Calculated properties

With PBEsol, with HSE06's band energies, we obtain for CuBS2 [I-42d] (carriers: electrons) an electron mobility from full matrix elements, along the best axis of 860 cm²/(V s), an electron mobility in the basal plane, where the crystal is tetragonal, trigonal or hexagonal of 860 cm²/(V s), an electron mobility along c, where the crystal is tetragonal, trigonal or hexagonal of 590 cm²/(V s), a weighted electron mobility, the mobility times the density-of-states mass to the power 3/2 of 200 cm²/(V s), a momentum relaxation time of electrons of 180 fs and a size of the Seebeck coefficient with 10¹⁸ electrons per cm³, by that model of 340 μV/K.
Calculations on orthorhombic MgCdSe<sub>2</sub> [Pna2<sub>1</sub>] (carriers: electrons) with PBEsol, with HSE06's band energies yield an electron mobility from full matrix elements, along the best axis of 350 cm²/(V s), a weighted electron mobility, the mobility times the density-of-states mass to the power 3/2 of 26 cm²/(V s), a momentum relaxation time of electrons of 37 fs, a size of the Seebeck coefficient with 10¹⁸ electrons per cm³, by that model of 250 μV/K, an acoustic phonons' share of the electrons' resistance, to the nearest 5% of 5 % and an electrons' density-of-states mass on HSE06's bands of 0.18 mₑ.